Simulation summary

[PET-OMAD-S (machine-learned potential)] Hf3ScN4 in Pm-3m, No. 221: shear modulus (Hill average) = 168.1 GPa, Young's modulus (Hill average) = 409.5 GPa, highest zone-centre vibration of the computed cell = 525.1 cm⁻¹, energy of mixing from HfN and ScN in the Fm-3m structure = -54.15 meV/atom, Poisson's ratio (Hill average) = 0.218, longitudinal speed of sound in a polycrystal = 6.307 km/s
[DFT (PBEsol)] TiSiC2 in P-4m2, No. 115, biaxial ε∥ = -2%, (110) plane: mean electron effective mass = 0.50 electron masses
[DFT (PBEsol)] LiNi2Si in Fm-3m (remark: without LO-TO splitting): highest zone-center phonon frequency = 519 cm⁻¹
[DFT (r2SCAN)] Mo3Ti in Pm-3n, No. 223: density of states within about 0.2 eV of the Fermi level = 0.904 states/eV per atom, shear modulus (Hill average) = 71.69 GPa, Young's modulus (Hill average) = 194.4 GPa, elastic constant C11 = 420.1 GPa, elastic constant C12 = 127.5 GPa, elastic constant C44 = 42.52 GPa
[GFN1-xTB (tight binding)] zinc-blende BP in F-43m: hole mass (harmonic mean over directions) = 0.238 m_e
[DFT (r2SCAN)] Sr2CaCd in P-4m2, No. 115: density = 3.29 g/cm³, cohesive energy = 1.85 eV/atom
[DFT (r2SCAN)] KIr2Ge2 in I4/mmm, No. 139: density = 9.57 g/cm³, cohesive energy = 4.93 eV/atom, states at Fermi level = 0.405 per eV per atom
[DFT (PBEsol)] cubic Rb2Te, ε_[001] = -2%, uniaxial: shear modulus (Hill average) = 5.69 GPa, Young's modulus (Hill average) = 14.93 GPa, energy relative to the unstrained cell = 1.007 meV/atom, uniaxial stress, positive in tension = -0.319 GPa, Poisson's ratio (Hill average) = 0.312
[DFT (r2SCAN)] MoTc2Si in Fm-3m, No. 225: volume = 14 Å³ per atom
[vdW-DF3-opt2] LuOBr in P4/nmm: net magnetic moment = 0.0 μB per atom
[DFT (PBEsol)] Li3Sn in Fm-3m, No. 225, wavelength: 555, thickness: 10: least plasma energy over polarisations = 5.84 eV, ratio of the second-greatest to the greatest of the three principal plasma energies = 1, width of the clear window above the lowest plasmon = 0.58 eV, reflectance at 555 nm = 12 %, plasmonic quality −ε1/ε2 at 555 nm = 0.00, lightness L* = 46
[DFT (PBE)] NdTa3S6 in R32, No. 155: density = 6.96 g/cm³, energy above competing phases = -77 meV/atom
[DFT (r2SCAN)] half-Heusler YbNiSb: theoretical band gap = 0.0 eV
[PBEsol+D3] Cd2HgSSe2 in I-4m2, No. 119: theoretical band gap = 0.2 eV
[DFT (PBEsol)] CaTi3Sb4 in Fmmm, No. 69: volume = 22 Å³ per atom
[HSE06@PBE] SnSi3 in R3m, No. 160: theoretical band gap = 0.6 eV